Calculated properties

Compound, Symmetry, Functional, Remark, Result
AlFeGaN4Sc, "P3m1, No. 156", r2SCAN, -, E_hull (compound itself excluded from the hull) 86 meV per atom; N(EF) 0.08 per eV per atom
Bi2Se3, Fddd, r2SCAN+rVV10, with spin-orbit coupling, E_hull (compound itself excluded from the hull) 32 meV per atom